When monoclinic Cu3TlSe2 in C2/m is calculated with DFT (r2SCAN), the volume per atom is 20 Å³ per atom.

When W3Nb in Pmm2 is calculated with GAM, the volume per atom is 17 Å³ per atom.

When tetragonal SnBeGe2P4 in I-4 is calculated with DFT (PBEsol), the volume per atom is 20 Å³ per atom.

When OsS2Br12 in C2/m is calculated with rVV10, the volume per atom is 31 Å³ per atom.

We ran DFT (r2SCAN) on CsAgTe in P213 and found that its volume per atom is 38 Å³ per atom.

We ran r2SCAN+rVV10 on Cs2Ca2BiSb in P4mm and found that its volume per atom is 43 Å³ per atom.

We ran DFT (r2SCAN) on tetragonal Sn3InPd4Ba2 in P-4m2 and found that its volume per atom is 25 Å³ per atom.

When monoclinic NiPtSi2 in P21/m is calculated with SevenNet-0 (machine-learned potential), the volume per atom is 14 Å³ per atom.